Computed values

Compound, Symmetry, Functional, Result
N₃VW₂, P-6m2, PBEsol, conventional cell volume 57.20 Å³; number of atoms in the cell 6
BInN₂, Amm2, rev-vdW-DF2, conventional cell volume 93.70 Å³; number of formula units Z 2
CuFe₄Ni₂, R-3m, PET-OMat-S (machine-learned potential), conventional cell volume (hexagonal axes) 243.1 Å³; number of atoms in the cell 21
rock-salt mercury oxide, -, rev-vdW-DF2, conventional cell volume (Z = 4) 117.2 Å³
CuDyOSe, P4/nmm, MACE-MPA-0 (machine-learned potential), conventional cell volume 132.6 Å³; number of formula units Z 2
Sc4Ir2Tl, R-3m, r2SCAN, "conventional cell volume (hexagonal axes, 21 atoms) 424.2 Å³"
RbSe₂Ti, C2/c, HSE06, conventional cell volume (Z = 4) 539.1 Å³; volume per atom 33.69 Å³
Y3Ni5Al19, Cmcm, r2SCAN, conventional cell volume 1730 Å³; number of atoms in the cell 108; volume per atom 16.02 Å³
CLiNiO₇S, P2₁, r2SCAN+U, conventional cell volume 264.7 Å³; number of atoms in the cell 22
NiZn, R-3m, optB86b-vdW, conventional cell volume (hexagonal axes) 227.4 Å³; number of formula units Z 9
body-centered cubic metallic silver, -, PBE, conventional cell volume 36.08 Å³; number of atoms in the cell 2; volume per atom 18.04 Å³
CuKNa₄Sb₂, R-3m, SevenNet-0+D3(BJ) (machine-learned potential), conventional cell volume (hexagonal axes) 630.4 Å³; number of formula units Z 3; volume per atom 26.27 Å³